Computed values

r2SCAN gives AgCd2AlS4 (P-6m2) a formation energy of -0.7 eV per atom.
r2SCAN gives Rb4SeSO6 (P3m1) a formation energy of -1.7 eV per atom.
PBEsol predicts that Ni3Ti-type TiPt3 has a formation energy of -0.9 eV per atom.
r2SCAN gives CaNbPd6 (P4/mmm) a formation energy of -0.5 eV per atom.
PET-OMat-S (machine-learned potential) predicts that PdNi3S4 (P-43m) has a formation energy of -0.2 eV per atom.
LDA gives TiCoSn (F-43m) a formation energy of -0.4 eV per atom.
r2SCAN predicts that YFeSi3 (Cmmm) has a formation energy of -0.5 eV per atom.
RPA@r2SCAN gives PtP (R-3m) a formation energy of -0.2 eV per atom.